| Compound | Symmetry | Method | DOS at E$_F$ [per eV per atom] |
|---|---|---|---|
| BaFeGa3 | Pm-3m | r2SCAN | 0.34 |
| Ba$_7$SbS$_5$ | No. 63 | r2SCAN+rVV10 | 0.18 |
| InMo$_6$Se$_4$S$_4$ | No. 1 | r2SCAN | 0.50 |
| Sr$_4$Au$_2$O | No. 139 | r2SCAN | 0.37 |
| ZrRhIrGa | No. 119 | r2SCAN | 0.23 |
| LaCu9Si4 | I4/mcm | r2SCAN | 0.20 |
| RbCeRhS$_3$ | No. 11 | r2SCAN+rVV10 | 0.47 |
| Pb$_2$U$_3$Se$_8$ | No. 12 | r2SCAN+rVV10 | 0.39 |